Simulation summary

- In2Se3-oct on InSe: HSE06 with r2SCAN's spin-orbit shift calculated lower sheet's gap 2.39 eV, calculated upper sheet's gap 1.50 eV
- WSe2 on Mo0.75W0.25S2: HSE06 with r2SCAN's spin-orbit shift calculated lower sheet's gap 2.06 eV, calculated upper sheet's gap 1.72 eV
- InSe/BiOBr bilayer: HSE06 with r2SCAN's spin-orbit shift calculated lower sheet's gap 3.08 eV, calculated upper sheet's gap 2.39 eV
- LaOCl/GeI₂ bilayer: HSE06 with r2SCAN's spin-orbit shift calculated lower sheet's gap 2.66 eV, calculated upper sheet's gap 5.90 eV
- MgBr2 on ZrS2: HSE06 with r2SCAN's spin-orbit shift calculated lower sheet's gap 1.98 eV, calculated upper sheet's gap 5.90 eV
- CaI₂/GeS bilayer: HSE06 with r2SCAN's spin-orbit shift calculated lower sheet's gap 2.38 eV, calculated upper sheet's gap 4.65 eV
- WTeSe on MoSTe: HSE06 with r2SCAN's spin-orbit shift calculated lower sheet's gap 1.49 eV, calculated upper sheet's gap 1.49 eV
- PtTeS/Mo₀.₇₅W₀.₂₅Se₂ bilayer: HSE06 with r2SCAN's spin-orbit shift calculated lower sheet's gap 1.78 eV, calculated upper sheet's gap 1.23 eV
- MoSeTe/MoTe₂ bilayer: HSE06 with r2SCAN's spin-orbit shift calculated lower sheet's gap 1.37 eV, calculated upper sheet's gap 1.59 eV
- MoTe₂/PtSeS bilayer: HSE06 with r2SCAN's spin-orbit shift calculated lower sheet's gap 2.111 eV, calculated upper sheet's gap 1.367 eV
- MoTeS/ZrSe₂ bilayer: HSE06 with r2SCAN's spin-orbit shift calculated lower sheet's gap 1.08 eV, calculated upper sheet's gap 1.49 eV
- InOBr on PtSe2: HSE06 with r2SCAN's spin-orbit shift calculated lower sheet's gap 1.74 eV, calculated upper sheet's gap 3.65 eV
- Mo₀.₇₅W₀.₂₅S₂/SiH bilayer: HSE06 with r2SCAN's spin-orbit shift calculated lower sheet's gap 2.907 eV, calculated upper sheet's gap 2.064 eV